Computed values

amorphous Hf18.1Al12.8Zr4.6O64.5
functional: r2SCAN+rVV10
remark: a learned potential made the glass
vibrational contribution to the entropy at 300 K: 2.13 k_B per atom
zero-point vibrational energy: 75.2 meV per atom

Sc6IrTe2 (P-62m)
functional: r2SCAN
hull distance: 8 meV per atom
atomization energy per atom: 4.89 eV per atom
total DOS at the Fermi energy: 0.93 per eV per atom
γ_band: 19.80 mJ/(mol K²)
density: 5.98 g/cm^3
formation energy per atom including spin-orbit coupling: -0.906 eV per atom